First-principles data

We ran DFT-r2SCAN on monoclinic Sc-Pd-Zn compound ScPdZn11 (C2/m) and found that its intraband plasma frequency is 5.22 eV, its root mean square (RMS) electron velocity on the Fermi surface is 6.52 ×10⁵ m/s, its ρλ is 12.6 ×10⁻¹⁶ Ω m², its lowest plasma frequency ω_p is 4.97 eV, its maximum plasma frequency is 5.65 eV and its figure of merit ρλ along the optimal transport axis is 11.3 ×10⁻¹⁶ Ω m².

We ran r2SCAN+U on triclinic CaLaMnSnO6 (P1) and found that its total magnetic moment per atom is 0.40 Bohr magnetons per atom.

We ran DFT-r2SCAN on the (110) surface plane of orthorhombic Y-Cu compound Y3Cu (Pnma) and found that its surface energy per unit area is 1.11 J m⁻².

We ran DFT-r2SCAN on cubic BaLa2O4 (barium lanthanum oxide) (Fd-3m) and found that its total (electronic + ionic) dielectric constant is 18.3.

When monoclinic K2Tl2OsO6 (potassium thallium osmium oxide) (C2/m) is calculated with DFT-HSE06, the calculated direct gap E_g^dir is 1.02 eV, the calculated E_gap with SO coupling is 0.83 eV and the calculated minimum direct band gap with spin-orbit coupling is 0.90 eV.

When triclinic KPdHCl6 (P-1) is calculated with r2SCAN+rVV10, the E_hull is 50 meV atom⁻¹, the E_coh is 2.71 eV per atom and the crystal density is 2.94 g cm⁻³.

We ran r2SCAN+rVV10 on rhombohedral Tb7MnBr12 (terbium manganese bromide) (R-3) and found that its crystal density is 5.74 g cm⁻³ and its energy above the convex hull of competing phases is 23 meV atom⁻¹.

When tetragonal YSi2(001)/cubic ScNiBi(100) is calculated with r2SCAN+rVV10 with HSE06 band edges (remark: this method failed a lab check: a barrier's change between two metals on one substrate), the n-type barrier height is 0.25 eV and the p-type barrier height is -0.04 eV.